Computed values

With MACE-MPA-0 (machine-learned potential), we obtain for PdAgO$_{2}$ (space group Pmmm) (biaxial ε$_{∥}$ = -2%, (001) plane) a cell volume per atom of 14 Å³/atom.